Calculated properties

Q: What does r2SCAN+SOC give for valence-band holes in SnAs4Se7 [P-3m1] (remark: The undoped crystal's own electrons and holes change the coefficient by 10 μV/K or more up to 10¹⁸ per cm³ at 300 K, up to 10¹⁹ at 600 K and up to 10²⁰ at 900 K, and the second set's often at heavier doping and lower temperature too. Those values, of which some even have their sign reversed, hang on the gap, and on giving electrons and holes the same relaxation time. r2SCAN usually makes a gap too narrow. HSE06 gives these bands a gap of 0.42 eV)?
A: The thermopower at 600 K for a doping level of 1e+19 cm⁻³ is 279 μV K⁻¹, the thermopower at 600 K for a doping level of 1e+20 cm⁻³ is 245 μV K⁻¹ and the thermopower at 600 K for a doping level of 1e+21 cm⁻³ is 81 μV K⁻¹.

Q: What does r2SCAN meta-GGA give for Au4AgLa [F-43m]?
A: The volume is 20 A^3/atom.

Task: estimate the r2SCAN meta-GGA result for β-trilithium tantalate [C2/c].
Answer: K_0 102 GPa

Task: estimate the HSE06+D3 result for In2Ca2S5 [P-3m1] (under biaxial strain of -0.8% in the (0001) plane).
Answer: wavenumber of the lowest-lying optical phonon at the Brillouin zone centre (negative if imaginary) 26.30 1/cm

Task: estimate the r2SCAN+rVV10 result for melt-quenched amorphous Si0.73Zr0.2Ca0.07OxNy (N/(N+O) = 0.42) (remark: a learned potential made the glass).
Answer: density d 3.31 g/cm3

Q: What does r2SCAN meta-GGA give for AlTeO3F [P21/c]?
A: The √⟨u²⟩ per Cartesian component for Al at 0 K is 0.044 Å, the √⟨u²⟩ per Cartesian component for Te at 0 K is 0.032 Å, the √⟨u²⟩ per Cartesian component for O at 0 K is 0.056 Å and the √⟨u²⟩ per Cartesian component for F at 0 K is 0.055 Å.

Task: estimate the r2SCAN meta-GGA result for In3Ga4Sb3As4 [R3m] (-3% biaxial strain in the (10-10) plane).
Answer: lattice parameter along the a axis 4.324 Å, c lattice constant 71.46 Å, ρ_calc 5.700 g/cm3, mean nearest-neighbour distance 2.529 Å, smallest first-neighbour distance of arsenic 2.413 Å and longest As–neighbour distance in the first coordination sphere 2.619 Å

Q: What does r2SCAN meta-GGA give for AgMg2Y3 [P4/mmm]?
A: The ρλ product along the least favorable axis is 18.1 ×10⁻¹⁶ Ω m² and the degree of transport spin polarisation is -7 %.